DFT results

We ran r2SCAN+rVV10 on bcc Cs(100) deposited on monoclinic Nb₆C₅(021) and found that its work of interfacial separation is 1.00 J/m2, its shortest interatomic distance across the interface is 3.19 Å and its Φ(film) − Φ(substrate) is -1.38 eV. When R-3c InF3(10-14) on F-43m ZnTe(110) is calculated with r2SCAN+rVV10, the work of interfacial separation is 0.797 J/m2, the shortest interatomic distance across the interface is 2.01 Å and the interface dipole Δ is 1.21 eV. We ran r2SCAN+rVV10 on Cmc21 Ag5SbS4(010) on F-43m AlP(110) and found that its work of interfacial separation is 1.03 J/m2, its shortest interatomic distance across the interface is 2.30 Å and its interface dipole Δ is 0.48 eV. When Be(0001) on Si3N4(10−10) (β-silicon nitride structure) is calculated with r2SCAN+rVV10 (remark: this method failed its lab check), the work of separation (WoS) is 1.90 J/m2, the work of adhesion (capped at twice the metal surface energy) is 1.90 J/m2 and the angle of contact is 93 °. When tetragonal Zr₃GeO₈(001) deposited on hexagonal GaN(10-10) is calculated with r2SCAN+rVV10, the work of interfacial separation is 1.72 J/m2, the shortest interatomic distance across the interface is 1.93 Å and the interface dipole Δ is 0.226 eV. We ran r2SCAN+rVV10 on t-ZrO₂(001) deposited on rhombohedral NaN₃(01-12) and found that its work of interfacial separation is 0.701 J/m2, its shortest interatomic distance across the interface is 2.27 Å and its interface dipole Δ is 1.77 eV. When cubic ZnS(110) deposited on tetragonal BaWO₄(001) is calculated with r2SCAN+rVV10, the work of interfacial separation is 0.425 J/m2, the shortest interatomic distance across the interface is 2.00 Å and the interface dipole Δ is 1.25 eV. We ran r2SCAN+rVV10 on F-43m BeTe(110) on I-42d CuGaSe2(110) and found that its work of separation (WoS) is 1.17 J/m2, its shortest interatomic distance across the interface is 2.20 Å and its interface dipole Δ is -0.06 eV. When tetragonal Sn(110) deposited on tetragonal Ti₄O₅(100), coincidence cell 3 is calculated with r2SCAN+rVV10, the work of interfacial separation is 1.63 J/m2, the shortest interatomic distance across the interface is 2.74 Å and the Φ(film) − Φ(substrate) is 1.47 eV. When cubic Ir(110) deposited on orthorhombic InS(100) is calculated with r2SCAN+rVV10 (remark: this method failed a lab check: work of separation), the work of interfacial separation is 2.55 J/m2. When Fd-3m MgCu2(100) on Fm-3m TiC(100) is calculated with r2SCAN+rVV10, the work of interfacial separation is 2.56 J/m2, the shortest interatomic distance across the interface is 1.88 Å and the Φ(film) − Φ(substrate) is -0.252 eV. We ran r2SCAN+rVV10 on rutile-type IrO₂(110) deposited on tetragonal ZrAl₃(001) and found that its work of interfacial separation is 3.97 J/m2, its shortest interatomic distance across the interface is 1.71 Å and its Φ(film) − Φ(substrate) is 1.79 eV. When Amm2 BaTiO3(100) on Pm-3m CsPbCl3(100) is calculated with r2SCAN+rVV10, the work of interfacial separation is 1.12 J/m2, the shortest interatomic distance across the interface is 2.56 Å and the interface dipole Δ is -0.11 eV. We ran r2SCAN+rVV10 on orthorhombic ZnSb(010) deposited on tetragonal BaZrN₂(001) and found that its work of interfacial separation is 0.40 J/m2, its shortest interatomic distance across the interface is 3.49 Å and its interface dipole Δ is 1.73 eV. We ran r2SCAN+rVV10 on Co2Si-type Ni₂Ge(001) deposited on hexagonal La(0001) and found that its work of interfacial separation is 3.39 J/m2, its shortest interatomic distance across the interface is 2.65 Å and its Φ(film) − Φ(substrate) is 1.44 eV. When Pnma La2TiO5(001) on I-42d CuInS2(110) is calculated with r2SCAN+rVV10, the work of interfacial separation is 1.15 J/m2, the shortest interatomic distance across the interface is 2.03 Å and the interface dipole Δ is -2.07 eV. When tetragonal MoSi₂(001) deposited on orthorhombic perovskite BaTiO₃(100) is calculated with r2SCAN+rVV10 (remark: this method failed a lab check: work of separation), the work of interfacial separation is 1.66 J/m2. When orthorhombic perovskite SrNbO₃(010) deposited on TaN(10-10) [P-6m2] is calculated with r2SCAN+rVV10, the work of interfacial separation is 2.55 J/m2, the shortest interatomic distance across the interface is 2.12 Å and the Φ(film) − Φ(substrate) is -3.35 eV. When Cmcm TiSi2(010) on Fd-3m TiW(100) [bcc (100)] is calculated with r2SCAN+rVV10, the work of interfacial separation is 4.13 J/m2 and the shortest interatomic distance across the interface is 2.46 Å. When tetragonal WO₃(001) deposited on monoclinic Y₂MoO₆(100) is calculated with r2SCAN+rVV10, the work of interfacial separation is 1.27 J/m2 and the shortest interatomic distance across the interface is 1.87 Å. We ran r2SCAN+rVV10 on bcc Cr(110) deposited on B2 TbZn(110) and found that its work of interfacial separation is 3.40 J/m2, its shortest interatomic distance across the interface is 2.58 Å and its Φ(film) − Φ(substrate) is 1.18 eV. We ran r2SCAN+rVV10 on orthorhombic ScAlN₂(010) [wurtzite (10-10)] deposited on cubic SrF₂(110) and found that its work of interfacial separation is 1.08 J/m2, its shortest interatomic distance across the interface is 2.12 Å and its interface dipole Δ is 1.85 eV. When a Pb(001) coating on YVO₄(100) is calculated with r2SCAN+rVV10 (remark: this method failed a lab check: a work of adhesion's change between two substrates), the work of separation (WoS) is 0.42 J/m2, the work of adhesion (capped at twice the metal surface energy) is 0.42 J/m2 and the angle of contact is 96 °. When cubic MgPd(111) deposited on hexagonal WSe₂(0001) is calculated with r2SCAN+rVV10 (remark: this method failed a lab check: work of separation), the work of interfacial separation is 0.88 J/m2. When ferroelectric orthorhombic HfO₂(110) deposited on brownmillerite Ca₂Al₂O₅(010) is calculated with r2SCAN+rVV10, the work of interfacial separation is 2.29 J/m2, the shortest interatomic distance across the interface is 1.80 Å and the interface dipole Δ is -0.47 eV. When cubic LaPd₃(110) deposited on rhombohedral MnTiO₃(10-14) is calculated with r2SCAN+rVV10 (remark: this method failed a lab check: work of separation), the work of interfacial separation is 1.49 J/m2.